Simulation summary

LiBaRh4 (space group No. 187) / DFT (r2SCAN) / volume of the conventional unit cell: 106.3 Å³ / number of formula units Z: 1 / volume per atom: 17.71 Å³
LiNiCuSi (space group No. 216) / DFT (r2SCAN) / unit cell volume: 174.4 Å³ / number of atoms in the cell: 16 / volume per atom: 10.90 Å³
Hg3Zn3Se5Te (space group No. 156) / B3PW91 / unit cell volume (Z = 1): 330.3 Å³
KEuF4 (space group No. 62) / DFT (r2SCAN) / volume of the conventional unit cell (Z = 4): 348.2 Å³ / volume per atom: 14.51 Å³
CuRh3 (space group No. 221) / DFT-PBEsol / conventional cell volume: 52.43 Å³ / number of atoms in the cell: 4
Pb2US4 (space group No. 55) / r2SCAN+rVV10 / unit cell volume (14 atoms): 370.9 Å³
TaMoC2 (space group No. 187) / DFT (r2SCAN) / volume of the conventional unit cell (4 atoms): 43.73 Å³ / volume per atom: 10.93 Å³
AsO2 (space group No. 15) / DFT-PBEsol / unit cell volume (24 atoms): 252.1 Å³ / volume per atom: 10.51 Å³
ordered W0.25Mo0.75 (space group No. 12) / EAM (force field) / cell volume V: 126.0 Å³ / number of atoms in the cell: 8
Sr2Ag2PAs (space group No. 38) / DFT-PBEsol / unit cell volume: 279.6 Å³ / number of formula units Z: 2
Ag6Zn3Ga2 (space group No. 2) / DFT (r2SCAN) / cell volume: 180.3 Å³ / number of atoms in the cell: 11 / volume per atom: 16.39 Å³
karrooite (MgTi2O5) / DFT (r2SCAN) / unit cell volume: 363.2 Å³ / number of formula units Z: 4
ordered Ta0.25Nb0.75N (space group No. 25) / WC / cell volume V: 86.11 Å³ / number of atoms in the cell: 8
NdAlH6 (space group No. 166) / DFT-PBEsol / unit cell volume (hexagonal axes, Z = 3): 206.1 Å³
AgCaPO4 (space group No. 156) / r2SCAN+rVV10 / unit-cell volume (Z = 2): 179.1 Å³
Sb2Se3 (space group No. 62) / PBE+D3(BJ) / unit cell volume (20 atoms): 527.3 Å³
Mn2Fe3Ge (space group No. 141) / DFT (r2SCAN) / conventional cell volume (Z = 4): 303.8 Å³
Cu2CdGeTe2Se2 (space group No. 5) / DFT (r2SCAN) / unit-cell volume (Z = 2): 412.3 Å³
Fe4Co3Ni (space group No. 123) / EAM (force field) / unit cell volume (8 atoms): 91.27 Å³
RhHgPb4 (space group No. 97) / DFT-PBEsol / cell volume V: 294.2 Å³ / number of atoms in the cell: 12
Co12Ni3Pd (space group No. 187) / EAM (force field) / cell volume (Z = 1): 181.9 Å³
RbBi2F7 (space group C2/m) / r2SCAN+rVV10 / unit cell volume: 292.0 Å³ / number of formula units Z: 2
InC (space group Fm-3m) / DFT-PBE / volume of the unit cell: 111.9 Å³ / number of formula units Z: 4
Co4CuAl5 (space group No. 12) / DFT-PBEsol / volume of the conventional unit cell (Z = 2): 231.6 Å³